Formula	Space group	Theory	Result
Nb2RuCo	P4/mmm	PET-OMat-S (machine-learned potential)	unit cell volume 61.35 Å³; number of formula units Z 1
C12H4I4Se2S4	P-1, triclinic	r2SCAN+D3(BJ)	unit cell volume (Z = 1) 459.8 Å³; volume per atom 17.68 Å³
SrHgCd	P-6m2	r²SCAN	volume of the conventional unit cell 86.97 Å³; number of formula units Z 1
As2Te2Se	P21/c	r2SCAN+rVV10	volume of the conventional unit cell (20 atoms) 594.6 Å³
Fe4Al13Si4	F-43m, cubic	GGA-PBE	volume of the conventional unit cell 1243 Å³; number of atoms in the cell 84
HfTi3Bi2P2	P3m1, trigonal	r2SCAN+rVV10	unit cell volume (8 atoms) 154.2 Å³
YPb3	Pm-3m, cubic	GGA-PBEsol	unit cell volume (4 atoms) 111.1 Å³
LiBa2UO4N	Cmme, orthorhombic	r²SCAN	unit-cell volume 590.0 Å³; number of formula units Z 4
cubic BaF2	-	GGA-PBE	cell volume V 248.0 Å³; number of formula units Z 4
fluorite SrF2	Fm-3m, cubic	LDA	unit cell volume 182.3 Å³; number of formula units Z 4
Ti3MoRu2	Cmmm, orthorhombic	r²SCAN	unit cell volume (12 atoms) 177.6 Å³; volume per atom 14.80 Å³
AgIrO3	Pmma, orthorhombic	r²SCAN	unit cell volume 121.6 Å³; number of formula units Z 2
ScPt6Ag	P4/mmm, tetragonal	r2SCAN-L	cell volume V (Z = 1) 128.8 Å³
InGa3P2As2	R3m, rhombohedral	HISS	cell volume V (hexagonal axes) 539.2 Å³; number of formula units Z 3
Mg5ZnO6	Cmmm	GGA-PBEsol	volume of the conventional unit cell (Z = 2) 225.7 Å³; volume per atom 9.404 Å³
rock-salt PbTe	Fm-3m	GGA-PBEsol	cell volume V (8 atoms) 265.8 Å³
Co2O3	Pbcn	r²SCAN	cell volume V (Z = 4) 163.0 Å³; volume per atom 8.150 Å³
BaPdSn	Pnma, orthorhombic	r²SCAN	unit-cell volume 322.4 Å³; number of atoms in the cell 12
Mn4BC	I422, tetragonal	r²SCAN	volume of the conventional unit cell (Z = 2) 100.8 Å³; volume per atom 8.397 Å³
Sr2RuH6	Fm-3m, cubic	PET-OMAD-S (machine-learned potential)	unit cell volume 424.9 Å³; number of atoms in the cell 36
NiVAsO6	Cc	SevenNet-l3i5 (machine-learned potential)	unit cell volume 486.2 Å³; number of formula units Z 4
Tl2Si4O9	P63/m	r²SCAN	unit cell volume 375.0 Å³; number of formula units Z 2; volume per atom 12.50 Å³
Na2CaHfTe4	P2/m, monoclinic	HSE	cell volume 245.2 Å³; number of atoms in the cell 8; volume per atom 30.65 Å³
Co2PdSi2	P4/mbm, tetragonal	PET-OMat-S (machine-learned potential)	cell volume 118.7 Å³; number of formula units Z 2